We ran r²SCAN on CrNi$_{14}$Ge [P4/mmm] and found that its energy of formation is -0.03 eV per atom.

We ran r²SCAN+rVV10 on Cd$_{2}$P$_{2}$Se$_{6}$ [R$\bar{3}$] and found that its bulk over shear modulus is 1.73, its longitudinal sound speed is 3.14 km/s, its transverse sound speed is 1.79 km/s, its mean sound speed is 1.99 km/s, its Debye temperature is 203 K and its minimum lattice thermal conductivity is 0.44 W/(m K).

When V$_{5}$W$_{3}$Pd$_{4}$ [I4mm] (I4mm ordering, 50% unlike pairs) is calculated with GGA-PBEsol, the volume is 14.2 Å³ per atom.

When Hf$_{5}$SnSb$_{2}$ [I4/mcm] is calculated with r²SCAN, the interband ε2 (3 eV) is 12 and the interband ε2 (5 eV) is 12.

When CdS(110) [F$\bar{4}$3m] on MoSe$_{2}$(0001) [P6$_{3}$/mmc] is calculated with r²SCAN+rVV10, the work of separation is 0.27 J/m², the shortest distance across is 3.37 Å and the interface dipole is 0.22 eV.

We ran PET-OMat-S (machine-learned potential) on Fe$_{3}$GaC$_{2}$ [P6$_{3}$/mmc] and found that its volume is 9.8 Å³ per atom.

We ran r²SCAN+rVV10 on Sc$_{2}$(SeO$_{3}$)$_{3}$ [P6$_{3}$/m] and found that its bulk modulus is 26 GPa.

We ran r²SCAN+rVV10 on Bi$_{2}$OSe$_{2}$ [Ibam] (remark: has imaginary modes; without LO-TO splitting) and found that its top optical phonon is 412 cm⁻¹.

We ran GGA-PBEsol on NbMnCoPt [Pmmm] (remark: doubtful) and found that its magnetocrystalline anisotropy (positive for an easy axis) is -0.114 meV/atom.

We ran r²SCAN+U on ZnNiF5 [C2/c] and found that its volume is 11.6 Å³ per atom.

When Ca$_{2}$BiAt [R$\bar{3}$m] is calculated with r²SCAN+rVV10, the distance to the next valence band is 0.00 eV.

When CaCuFeGe$_{2}$ [I$\bar{4}$m2] (biaxially strained by +2.4% in the (001) plane, cell otherwise fixed) is calculated with PBEsol+DMFT (remark: not the ground state), the largest lasting moment of a d shell in the paramagnet is 1.662 μB and the largest instantaneous moment of a d shell is 2.223 μB.

We ran r²SCAN with HSE06 band edges on the N vacancy in ordered Ga$_{0.25}$Al$_{0.75}$N [Pm] (site at 0.88 0 0.34, multiplicity 1, Wyckoff letter a) (remark: further charges may be stable) and found that its emission width at 300 K (hole capture at charge 0) is 0.57 eV.

We ran DD-RSH-CAM on Li on Ca's site in Ca2TiSnSi2O10 [P-1] (remark: further charges may be stable) and found that its transition level above valence band (0/-1) is 2.66 eV and its transition level below conduction band (0/-1) is 4.43 eV.

We ran r²SCAN+U on Li$_{2}$MgVF$_{6}$ [R3] and found that its calculated least direct gap is 3.31 eV.

When KLiTiF$_{6}$ [Pnma] is calculated with HSE, the calculated band gap is 6.93 eV.

We ran PBEsol+DMFT at 600 K with a fixed double counting, paramagnetic on Zn2CrN3 [Cmc21] (double counting: fixed, bands: pbesol, kelvin: 600) and found that its paramagnet's gap by DMFT is 0.0 eV, its mass enhancement by DMFT is 2.20, its electronic heat capacity coefficient γ by DMFT, per formula unit is 28.4 mJ/(mol K²), its paramagnet's largest lasting local moment along one axis by DMFT is 0.90 μB and its largest instantaneous local moment along one axis by DMFT is 1.91 μB.

We ran r²SCAN with HSE06 band edges on the Rb vacancy in RbH$_{2}$I$_{3}$O$_{9}$ [P1] (site at 0 0 0, multiplicity 1, Wyckoff letter a) (remark: further charges may be stable) and found that its unpaired electrons (charge 0) is 1 and its unpaired electrons (charge -1) is 0.00.

When holes in CeHf7O16 [P1] is calculated with r²SCAN + spin-orbit coupling, the Seebeck coefficient at 600 K (doping 1e+18 per cm³) is 742 μV/K, the Seebeck coefficient at 600 K (doping 1e+19 per cm³) is 544 μV/K, the Seebeck coefficient at 600 K (doping 1e+20 per cm³) is 348 μV/K and the Seebeck coefficient at 600 K (doping 1e+21 per cm³) is 166 μV/K.

We ran HSE on Li$_{2}$BaSe$_{2}$ [P$\bar{3}$m1] and found that its calculated least direct gap is 3.81 eV and its calculated band gap with spin-orbit coupling is 3.26 eV.

We ran r²SCAN on the Ni$_{6}$GaAl$_{5}$(010) surface [Cmmm] (6.1 Å thick) and found that its work function is 4.78 eV.

When Ni$_{7}$Pt$_{5}$ [C2/m] is calculated with r²SCAN, the magnetisation is 0.59 T and the spin polarisation at Fermi level is -65 %.

We ran r²SCAN on GdCoAl$_{5}$ [P4/mmm] and found that its wavelength (dip in reflectance) is 610 nm and its reflectance (dip in reflectance) is 46 %.

When GaSn$_{5}$ [Cmmm] is calculated with r²SCAN, the nearest neighbours (Ga–Sn) is 2.99 Å and the nearest neighbours (Sn–Sn) is 3.27 Å.

When Cr(Se$_{2}$O$_{5}$)(HSeO$_{3}$) [P2$_{1}$/c] is calculated with r²SCAN+U, the electrons per atom (filled shells, Cr 3d) is 4.0, the band centre from the valence band top (filled shells, Cr 3d) is -1.91 eV, the electrons per atom (filled shells, H 1s) is 0.3, the band centre from the valence band top (filled shells, H 1s) is -7.13 eV, the electrons per atom (filled shells, Se 4p) is 2.1 and the band centre from the valence band top (filled shells, Se 4p) is -5.22 eV.

We ran r²SCAN on NaV$_{2}$SbO$_{8}$ [C2/m] and found that its nearest neighbours (V–O) is 1.60 Å, its nearest neighbours (Sb–O) is 1.97 Å and its nearest neighbours (Na–O) is 2.42 Å.

We ran r²SCAN on BaCoOS [Cmcm] and found that its mean electron mass is 2.20 electron masses.

When TlIn$_{2}$H$_{3}$F$_{6}$ [C2/m] is calculated with r²SCAN, the energy of formation is -1.71 eV per atom.

When Fm-3m TiC(100) on Cmc21 Rb2S3(110) is calculated with r²SCAN+rVV10 with HSE06 band edges (remark: this method failed a lab check: a barrier's change between two metals on one substrate), the electron barrier is 1.82 eV and the hole barrier is 0.572 eV.

We ran SevenNet-0 (machine-learned potential) on IrPt$_{2}$Cu [Pmmm] (remark: doubtful: it relaxed to a cell whose proportions differ from the given one's by over 8%) and found that its lowest optical phonon at the zone centre (negative if imaginary) is 70.55 cm⁻¹.

We ran GGA-PBEsol on Nb$_{2}$WTaC$_{4}$ [Cm] and found that its resistivity at 300 K is 69.5 μΩ cm.

When a configurationally random alloy of Cu$_{3}$AsS$_{2.5}$Se$_{1.5}$ [I$\bar{4}$2m] is calculated with HSE, the calculated least direct gap is 0.45 eV.